First-principles data

Compound; Space group; Functional; Remark; Result
Br8 Na3 Tl3 V1; R3̄m, No. 166; r2SCAN+U+rVV10; -; μ0M 0.074 T
Al3 Ca3 Mn1 Si2; P6̄2m, No. 189; r²SCAN; -; "μ0M 0.23 T; spin polarization at the Fermi level -54 %"
Ba2 O9 Rh3; I23, No. 197; r²SCAN; -; "μ0M 0.28 T; spin polarization at the Fermi level -100 %"
Ca1 Co1 Ga2 Zn1; P4/mmm, No. 123; r²SCAN; -; "μ0M 0.13 T; spin polarization at the Fermi level 74 %"
Pu3 Rb3 Se8 Ta1; R3̄m, No. 166; r2SCAN+rVV10; -; "μ0M 0.39 T; spin polarization at the Fermi level 100 %"
Ag2CrV2Te6; C2/m; r2SCAN+rVV10; -; "μ0M 0.27 T; spin polarization at the Fermi level 57 %"
Ag1 Cr1 Se3 Sr1; P2₁/m, No. 11; r²SCAN; -; μ0M 0.26 T
Ca2 Ir1 O6 Sr2; C2, No. 5; r²SCAN; -; μ0M 0.077 T
Mn3 Si2 Te6; P3̄1c, No. 163; r2SCAN+rVV10; -; μ0M 0.19 T
Ir2 Ni8 Rh1; C2/m, No. 12; r²SCAN; -; "μ0M 0.78 T; spin polarization at the Fermi level -60 %"
Mn3 Nb1 O24 P6; R3, No. 146; r2SCAN+U; -; "μ0M 0.055 T; spin polarization at the Fermi level 94 %"
Ag2 Ba8 Rh1; C2/m, No. 12; r2SCAN+rVV10; -; "μ0M 0.016 T; spin polarization at the Fermi level 8 %"
Ce3 Cl4 Eu1 O4; Pmm2, No. 25; r2SCAN+U; -; "μ0M 0.47 T; spin polarization at the Fermi level 100 %"
As2 Ca1 O8 Rb3; C2/m, No. 12; r²SCAN; -; μ0M 0.049 T
Cl2 Eu7 H12; P6̄, No. 174; r²SCAN; -; μ0M 1.84 T
BaLa(BO3)2; R-3; r²SCAN; -; "μ0M 0.074 T; spin polarization at the Fermi level -100 %"
La5 Sb1 Sn2; I4/mcm, No. 140; r²SCAN; -; "μ0M 0.16 T; spin polarization at the Fermi level 49 %"
Fe1 Mn1 Pt6; P4/mmm, No. 123; r²SCAN; -; "μ0M 0.94 T; spin polarization at the Fermi level 8 %"
C₂₀H₂₈CuN₁₀O₈; P1̄, No. 2; r2SCAN+rVV10; -; μ0M 0.019 T
Bi1 C1 Sc3; Cmmm, No. 65; r²SCAN; -; "μ0M 0.028 T; spin polarization at the Fermi level 5 %"
Mn1 O4 Sb1; Cm, No. 8; r2SCAN+U; -; "μ0M 0.63 T; spin polarization at the Fermi level 100 %"
Ca1 O6 Rh1 Sb1; P3̄1c, No. 163; r²SCAN; -; "μ0M 0.20 T; spin polarization at the Fermi level -100 %"
F3 O5 V3; Cc, No. 9; r2SCAN+U; -; μ0M 0.19 T
F8 K1 Na2 Rh1; P2/m, No. 10; r²SCAN; -; "μ0M 0.041 T; spin polarization at the Fermi level -79 %"
Cd3 Ru1 Y10; P6₃/mmc, No. 194; r²SCAN; -; "μ0M 0.047 T; spin polarization at the Fermi level -17 %"
Ca3 La1 Zn4; P4/mmm, No. 123; r²SCAN; -; "μ0M 0.015 T; spin polarization at the Fermi level 7 %"
NiTa2O6; Pbcn; r2SCAN+U; the magnetic order is undecided; "μ0M 0.23 T; ferromagnetic stabilization energy relative to the lowest competing magnetic order 0.0 meV per magnetic atom"
Ag2 Ga1 Ge1 S4; I4̄, No. 82; r²SCAN; -; "μ0M 0.057 T; spin polarization at the Fermi level 35 %"
Sc12In3Al; P4/mmm; r²SCAN; -; "μ0M 0.24 T; spin polarization at the Fermi level 68 %"
RbVP2O7; P21/c; r2SCAN+U; -; μ0M 0.15 T
Cd1 Cr2 O8 Pa1; I4̄m2, No. 119; r2SCAN+U; -; μ0M 0.22 T
CeYAs2; R-3m; r2SCAN+rVV10; -; "μ0M 0.10 T; spin polarization at the Fermi level 85 %"